Simulation summary

- InAl4S7 (Pmn21), at 600 K: r2SCAN frequency below which heat is carried in 100 nm grains (50%) 44 cm-1, frequency below which heat is carried in 100 nm grains (90%) 181 cm-1